Computed values

- Ta2WV2C5 (P3m1, #156): PBEsol cell volume 102.3 Å³, number of formula units Z 1
- SmCoSb2 (P4/nmm, #129): r2SCAN volume of the unit cell (8 atoms) 184.2 Å³, volume per atom 23.02 Å³
- BaNiSn3 (I4mm, #107): r2SCAN unit cell volume 256.3 Å³, number of formula units Z 2
- CrSi2 (I4/mmm, #139): HSE06 volume of the conventional unit cell (Z = 2) 68.84 Å³
- In4GaAs5 (Cm): PBEsol unit cell volume 543.6 Å³, number of formula units Z 2
- AgZnGaSe3 (P1, #1): PET-OMAD-S (machine-learned potential) volume of the conventional unit cell (6 atoms) 142.1 Å³
- Ce2NOCl (P21/m): PBEsol volume of the unit cell (Z = 2) 186.4 Å³
- KRhSe2 (P-3m1): PET-OMat-S (machine-learned potential) conventional cell volume (Z = 1) 94.80 Å³
- RuO2 (Pa-3, #205): PBE0 unit cell volume (12 atoms) 114.0 Å³, volume per atom 9.500 Å³
- SrAu2Al3 (P6/mmm, #191): BEEF-vdW volume of the conventional unit cell 123.4 Å³, number of atoms in the cell 6
- AlGa5P6 (Cm, #8): PET-OMAD-S (machine-learned potential) cell volume V 484.0 Å³, number of atoms in the cell 24
- HfZrSn2S8 (C2/m, #12): PET-MAD-S 1.6+D3(BJ) (machine-learned potential) unit-cell volume (24 atoms) 554.7 Å³
- Ba2BiTaO6 (Fm-3m, #225): PW91 conventional cell volume 657.7 Å³, number of atoms in the cell 40
- PdGeS4 (P-1): HSE06+D3(BJ) volume of the unit cell (Z = 1) 108.5 Å³, volume per atom 18.08 Å³
- Cu2ZrSe2S (C2/m, #12): r2SCAN unit cell volume 480.7 Å³, number of formula units Z 4
- AgAl (P-6m2, #187): PET-MAD-S 1.6 (machine-learned potential) volume of the unit cell 33.10 Å³, number of atoms in the cell 2, volume per atom 16.55 Å³
- SrNi2Sb2 (P-4m2): PBE unit-cell volume 111.8 Å³, number of atoms in the cell 5, volume per atom 22.37 Å³
- Zn2MoPN5 (Cc, #9): r2SCAN volume of the conventional unit cell 475.2 Å³, number of formula units Z 4
- TlGaS2 (I4/mcm, #140): r2SCAN+rVV10 cell volume 373.3 Å³, number of formula units Z 4
- CsLaSTe (R3m): PBEsol cell volume (hexagonal axes) 433.5 Å³, number of atoms in the cell 12
- SrAu2SiS3Se (P1, #1): r2SCAN0+SOC unit cell volume (8 atoms) 198.3 Å³, volume per atom 24.79 Å³
- WC-type VN: PBEsol conventional cell volume 16.71 Å³, number of formula units Z 1, volume per atom 8.357 Å³
- Ba2ZnV2O8 (P21/c, #14): PBE unit cell volume (Z = 4) 818.5 Å³
- ZnCdGaSc3O8 (R3m): MACE-MPA-0 (machine-learned potential) unit cell volume (hexagonal axes, 42 atoms) 523.2 Å³
- Hf4Zr3Sn (Pmm2, #25): LDA unit cell volume (Z = 1) 168.5 Å³
- ZnGa2O2 (P21/c, #14): r2SCAN conventional cell volume 1155 Å³, number of formula units Z 16
- AlSiTe3 (P-31m, #162): rVV10 unit cell volume (Z = 2) 299.2 Å³, volume per atom 29.92 Å³
- BaSn2 (I41/amd): r2SCAN unit cell volume (Z = 4) 437.8 Å³, volume per atom 36.48 Å³
- half-Heusler TiRhSb: LDA volume of the conventional unit cell (Z = 4) 218.4 Å³
- MgOsO4 (Pnc2, #30): HSE06 volume of the conventional unit cell 128.2 Å³, number of formula units Z 2
- BaSr2Mg (P4mm, #99): PBEsol cell volume V 183.4 Å³, number of atoms in the cell 4, volume per atom 45.86 Å³
- Al7Sb5As2 (R3m): HSE06 cell volume V (hexagonal axes) 1153 Å³, number of atoms in the cell 42, volume per atom 27.45 Å³